- L12 Pd3Au: PET-OMat-S (machine-learned potential) volume of the unit cell (4 atoms) 63.70 Å³